r²SCAN with HSE06 band edges run on BaCu2SnS4 (P3121), interstitial H, in the growth that favours it most finished: formation energy with Fermi level at valence band top (charge +1) = 0.79 eV, formation energy with Fermi level at valence band top (charge 0) = 2.15 eV, formation energy with Fermi level at valence band top (charge -1) = 2.75 eV
r²SCAN with HSE06 band edges run on Cu2MgSiTeSe3 (Cm), Dy on Cu's site, in the growth that favours it most (remark: further charges may be stable) finished: formation energy with Fermi level at valence band top (charge +2) = 1.46 eV, formation energy with Fermi level at valence band top (charge +1) = 2.62 eV, formation energy with Fermi level at valence band top (charge 0) = 3.75 eV
r²SCAN+rVV10 with HSE06 band edges run on antiperovskite Sr3GeO (Pnma), missing Ge atom, in the growth limit that most favours this defect (remark: further charges may be stable) finished: formation energy with Fermi level at valence band top (charge +3) = 0.91 eV, formation energy with Fermi level at valence band top (charge +2) = 0.32 eV, formation energy with Fermi level at valence band top (charge +1) = 1.03 eV, formation energy with Fermi level at valence band top (charge 0) = 1.75 eV
r²SCAN with HSE06 band edges run on CaHfTi2O7 (P-1), Ti vacancy, site 2i at 0.08 0.48 0.25, in the growth that favours it most finished: formation energy with Fermi level at valence band top (charge +4) = 0.64 eV, formation energy with Fermi level at valence band top (charge +3) = 1.21 eV, formation energy with Fermi level at valence band top (charge +1) = 3.82 eV, formation energy with Fermi level at valence band top (charge 0) = 5.27 eV, formation energy with Fermi level at valence band top (charge -1) = 7.18 eV, formation energy with Fermi level at valence band top (charge -2) = 8.93 eV
r²SCAN with HSE06 band edges run on monoclinic LaAg3P2S8 (C2/c), Sr at the Ag position, 8f site at (0.15, 0.11, 0.77), most favorable growth conditions for the defect finished: formation energy with Fermi level at valence band top (charge +1) = -0.22 eV
r²SCAN with HSE06 band edges run on Ba5Si2N6 (P212121), Ba vacancy, site 4a at 0.17 0.74 0.23, in equilibrium with the phases into which the crystal would decompose finished: formation energy with Fermi level at valence band top (charge -1) = 3.73 eV, formation energy with Fermi level at valence band top (charge -2) = 4.67 eV
r²SCAN with HSE06 band edges run on LaZn3As3 (Pnma), La vacancy, in the growth that favours it most finished: formation energy with Fermi level at valence band top (charge 0) = 1.64 eV, formation energy with Fermi level at valence band top (charge -1) = 1.65 eV, formation energy with Fermi level at valence band top (charge -2) = 1.67 eV, formation energy with Fermi level at valence band top (charge -3) = 1.73 eV
r²SCAN with HSE06 band edges run on tetragonal ZrP2S6 (P4_2/m), interstitial H, in the growth limit that most favours this defect finished: formation energy with Fermi level at valence band top (charge +1) = -0.05 eV, formation energy with Fermi level at valence band top (charge -1) = 3.58 eV
r²SCAN with HSE06 band edges run on rhombohedral Sr7Hf(BO3)6 (R-3), missing Hf atom, in the growth limit that most favours this defect (remark: further charges may be stable) finished: formation energy with Fermi level at valence band top (charge -2) = 9.34 eV, formation energy with Fermi level at valence band top (charge -3) = 10.26 eV, formation energy with Fermi level at valence band top (charge -4) = 13.20 eV
r²SCAN+rVV10 with HSE06 band edges run on Ge5Te4S (Imm2), S vacancy, in the growth that favours it most (remark: further charges may be stable) finished: formation energy with Fermi level at valence band top (charge 0) = 0.50 eV, formation energy with Fermi level at valence band top (charge -1) = 0.50 eV, formation energy with Fermi level at valence band top (charge -2) = 0.50 eV
r²SCAN with HSE06 band edges run on monoclinic PdP2 (C2/c), missing P atom, in the growth limit that most favours this defect (remark: further charges may be stable) finished: formation energy with Fermi level at valence band top (charge 0) = 3.27 eV, formation energy with Fermi level at valence band top (charge -1) = 3.60 eV, formation energy with Fermi level at valence band top (charge -2) = 4.73 eV, formation energy with Fermi level at valence band top (charge -3) = 6.09 eV
r²SCAN+rVV10 with HSE06 band edges run on monoclinic PdSeO3 (C2/m), Cl at the O position, Wyckoff 4i, x = 0.11, y = 0, z = 0.87, at equilibrium with the decomposition phases (remark: further charges may be stable) finished: formation energy with Fermi level at valence band top (charge +1) = 0.84 eV, formation energy with Fermi level at valence band top (charge 0) = 2.03 eV
r²SCAN+rVV10 with HSE06 band edges run on monoclinic As2Se3 (C2/m), missing Se atom, 4i site at (0.47, 0, 0.71), under the growth conditions most favorable for the defect (remark: further charges may be stable) finished: formation energy with Fermi level at valence band top (charge +2) = 0.17 eV, formation energy with Fermi level at valence band top (charge +1) = 0.83 eV, formation energy with Fermi level at valence band top (charge 0) = 1.20 eV
r²SCAN with HSE06 band edges run on tetragonal ordered Mg0.5Cd0.25Zn0.25O (I-42m), missing Zn atom, in the growth limit that most favours this defect (remark: further charges may be stable) finished: formation energy with Fermi level at valence band top (charge +4) = 5.28 eV, formation energy with Fermi level at valence band top (charge -1) = 5.88 eV, formation energy with Fermi level at valence band top (charge -2) = 8.13 eV
r²SCAN with HSE06 band edges run on monoclinic Ba2CaUO6 (C2/m), missing O atom, 8j site at (0.04, 0.26, 0.31), most favorable growth conditions for the defect (remark: further charges may be stable) finished: formation energy with Fermi level at valence band top (charge +2) = -4.45 eV, formation energy with Fermi level at valence band top (charge +1) = -2.09 eV
r²SCAN+rVV10 with HSE06 band edges run on monoclinic Cu2HgSiTe3S (Cm), interstitial H, in the growth limit that most favours this defect finished: formation energy with Fermi level at valence band top (charge +1) = 1.17 eV, formation energy with Fermi level at valence band top (charge -1) = 2.08 eV